Simulation summary

Crystal; Symmetry; Method; Result
FeNiGa; F-43m, no. 216; DFT (r2SCAN); "cell volume 167.9 Å³; number of atoms in the cell 12"
Co3Ni; Pmmn; DFT (r2SCAN); "unit-cell volume 84.72 Å³; number of formula units Z 2"
Y2TaNbO8; P1; DFT (PBE); cell volume V (12 atoms) 146.4 Å³
Ir11Ni; P-6m2, no. 187; optB88-vdW; "unit cell volume 173.4 Å³; number of atoms in the cell 12; volume per atom 14.45 Å³"
Fe6CoAl; P4/mmm, no. 123; DFT (r2SCAN); unit cell volume (8 atoms) 94.80 Å³
BaSrAl4O4Se4; C222, no. 21; hybrid DFT (HSE06); "unit-cell volume 639.5 Å³; number of atoms in the cell 28"
Pt8Sn; I4/mmm, no. 139; hybrid DFT (HSE06); "conventional cell volume (Z = 2) 279.8 Å³; volume per atom 15.54 Å³"
orthorhombic CaBr2; -; DFT (PBEsol); "volume of the unit cell 191.8 Å³; number of atoms in the cell 6"
Si2CGe; P3m1, no. 156; DFT (PBEsol); "volume of the unit cell (Z = 1) 59.90 Å³; volume per atom 14.98 Å³"
RbAg2CeCl8; P-1, no. 2; r2SCAN+rVV10; "cell volume 334.6 Å³; number of formula units Z 1; volume per atom 27.88 Å³"
Ru3OsTe4Se4; C2/m, no. 12; PET-MAD-S 1.6 (machine-learned potential); cell volume (Z = 2) 505.9 Å³
Ca6SnSiO2; P4/mmm, no. 123; DFT (PBEsol); "cell volume V 210.5 Å³; number of formula units Z 1; volume per atom 21.05 Å³"
Pb2HfTiO6; P4/mmm; DFT (PBEsol); unit-cell volume (10 atoms) 130.5 Å³
AcZnAsO; Cmcm, no. 63; hybrid DFT (HSE06); "volume of the unit cell (Z = 4) 311.2 Å³; volume per atom 19.45 Å³"
Cu3PSe4; I-42m, no. 121; PET-OMAD-S (machine-learned potential); conventional cell volume (16 atoms) 319.6 Å³
La2Fe2Si2B; C2/m, no. 12; DFT (r2SCAN); "cell volume V (14 atoms) 260.5 Å³; volume per atom 18.61 Å³"
Er2O2Se; P-3m1, no. 164; PET-OMat-S (machine-learned potential); unit cell volume (5 atoms) 84.96 Å³
LiTiO2; I41/amd, no. 141; DFT (PBE); "cell volume 140.6 Å³; number of formula units Z 4; volume per atom 8.790 Å³"
Sc3Al2N5; I4/mmm, no. 139; DFT (PBE); "volume of the unit cell (20 atoms) 208.4 Å³; volume per atom 10.42 Å³"
BeB2; P63mc; DFT (r2SCAN); "conventional cell volume 45.84 Å³; number of formula units Z 2; volume per atom 7.640 Å³"
Pt3Ni2Al; Cmmm, no. 65; SevenNet-0 (machine-learned potential); conventional cell volume (24 atoms) 332.2 Å³
K3Bi3NpS8; R-3m, no. 166; r2SCAN+rVV10; volume of the conventional unit cell (hexagonal axes, 45 atoms) 1277 Å³
Fe4As3PTe4; P1, no. 1; hybrid DFT (HSE06); "unit cell volume 207.4 Å³; number of formula units Z 1"
Sm2CoGa3; Pmm2; r2SCAN+rVV10; "unit cell volume 122.2 Å³; number of formula units Z 1"
BaHo2O4; Pnma, no. 62; r2SCAN+rVV10; "conventional cell volume 424.2 Å³; number of atoms in the cell 28"
AlGaPAs; Pmc21, no. 26; GFN1-xTB (tight binding); "cell volume 177.8 Å³; number of formula units Z 2"
TaCu5; P-62m; DFT (r2SCAN); conventional cell volume (Z = 1) 75.80 Å³
Cu2MoO6; C2/c, no. 15; DFT (r2SCAN); unit cell volume (Z = 4) 492.1 Å³
ZrNb2N; P4/nmm, no. 129; DFT-LDA; "unit cell volume (8 atoms) 118.1 Å³; volume per atom 14.76 Å³"
Mo3VSe8; Pmm2, no. 25; PBE+D3(BJ); unit-cell volume (Z = 1) 233.1 Å³
CaNi4Si6; I-42m, no. 121; r2SCAN+rVV10; "conventional cell volume 306.5 Å³; number of formula units Z 2"
AuSnBi; I4mm; rVV10; "unit-cell volume 159.5 Å³; number of formula units Z 2"